{"formula": "Ru2Ba6ON6", "sg": "R-3, rhombohedral", "xc": "HSE06", "calculated minimum vertical gap between the valence and conduction bands [eV]": 0.76}
{"formula": "C11H15NO5", "sg": "P-1, triclinic", "xc": "HSE06", "calculated minimum vertical gap between the valence and conduction bands [eV]": 3.42, "calculated band gap in the presence of spin-orbit coupling [eV]": 3.42}
{"formula": "VCuRb2S4", "sg": "Fddd, orthorhombic", "case": "neutral vacant Rb site, Rb-rich", "xc": "r2SCAN+rVV10", "unrelaxed formation energy E_f [eV]": 3.88}
{"formula": "Ta3Rb2S6", "sg": "Cmc2_1, orthorhombic", "xc": "r²SCAN", "plasma frequency ωp [eV]": 2.00, "r.m.s. Fermi speed [×10⁵ m/s]": 3.50, "product of resistivity and mean free path [×10⁻¹⁶ Ω m²]": 45.0, "minimum plasma frequency [eV]": 0.43, "maximum plasma frequency [eV]": 2.55, "resistivity scaling figure of merit ρλ for the best axis [×10⁻¹⁶ Ω m²]": 27.8}
{"formula": "Sb2AsSe2", "sg": "C2/m, monoclinic", "case": "hole-type charge carriers", "xc": "HSE06 + spin-orbit coupling", "Seebeck coefficient S at T = 900 K and doping concentration 1e+18 cm⁻³ [μV K⁻¹]": -79, "Seebeck coefficient S at T = 900 K and doping concentration 1e+19 cm⁻³ [μV K⁻¹]": 104, "Seebeck coefficient S at T = 900 K and doping concentration 1e+20 cm⁻³ [μV K⁻¹]": 179, "Seebeck coefficient S at T = 900 K and doping concentration 1e+21 cm⁻³ [μV K⁻¹]": 79}
{"formula": "AgP2", "sg": "P2_1/c, monoclinic", "case": "electrons in the conduction band", "xc": "r2SCAN + spin-orbit coupling", "remark": "The undoped crystal's own electrons and holes change the coefficient by 10 μV/K or more up to 10¹⁸ per cm³ at 900 K, and the second set's often at heavier doping and lower temperature too. Those values hang on the gap, and on giving electrons and holes the same relaxation time. r2SCAN usually makes a gap too narrow. HSE06 gives these bands a gap of 1.23 eV", "maximum PF/τ at 300 K with a Seebeck coefficient of at least 100 μV/K in magnitude [×10¹⁰ W/(m K² s)]": 7.5}
{"formula": "Be2Mg2STe3", "sg": "P-4m2", "xc": "HSE06", "lowest q = 0 optical phonon frequency ν_opt (minus sign if imaginary) [cm^-1]": 37.48}
{"formula": "PbAg2F4", "sg": "I4_1/amd, tetragonal", "xc": "r²SCAN", "ΔHf [eV atom⁻¹]": -1.73}
{"formula": "C5H7ClNO4PZn", "sg": "P2_1/c, monoclinic", "xc": "r2SCAN+rVV10", "occupation n_2p per N atom": 3.5, "barycentre of the filled part of the N 2p band referenced to the valence band edge Ev [eV]": -6.39, "occupation n_1s per H atom": 0.6, "barycentre of the filled part of the H 1s band referenced to the valence band edge Ev [eV]": -5.94, "occupation n_3d per Zn atom": 10, "barycentre of the filled part of the Zn 3d band referenced to the valence band edge Ev [eV]": -3.83}
{"formula": "NdTe2", "sg": "P4/nmm, tetragonal", "xc": "r2SCAN+rVV10", "nearest-neighbour spacing d(Te–Te) [Å]": 3.18, "shortest Nd–Te distance [Å]": 3.27}
{"formula": "Zr2Ta", "sg": "P6/mmm, hexagonal", "xc": "HSE06", "calculated band gap [eV]": 0.00}
{"formula": "Y2CoS2O14Te2", "sg": "P-1, triclinic", "xc": "r2SCAN+U", "asymptotic Curie temperature [K]": -2.8}